r2SCAN+rVV10 gives Mg2CdZn2S5 (Imm2) a volume of the unit cell of 432.4 Å³, a number of formula units Z of 2 and a volume per atom of 21.62 Å³. r2SCAN+rVV10 gives NbCuTe2 (P63mc) a unit-cell volume (Z = 2) of 183.4 Å³. r2SCANh gives Mo3Zn2O8 (P63mc) a volume of the unit cell of 283.1 Å³ and a number of formula units Z of 2. DFT-r2SCAN predicts that SnIn2Sc3 (P4/mmm) has a unit cell volume (6 atoms) of 134.6 Å³. DFT-PBEsol gives Hg3MgS4 (Pm) a cell volume V of 197.8 Å³, a number of formula units Z of 1 and a volume per atom of 24.72 Å³. DFT-r2SCAN predicts that Ga3Cu4La2Si (P-4m2) has a volume of the conventional unit cell (10 atoms) of 180.1 Å³. DFT (LDA) predicts that Na4SeSO8 (F222) has a volume of the unit cell (Z = 4) of 703.2 Å³ and a volume per atom of 12.56 Å³. DFT-r2SCAN gives KBr2 (C2/m) a volume of the conventional unit cell of 466.3 Å³ and a number of atoms in the cell of 12.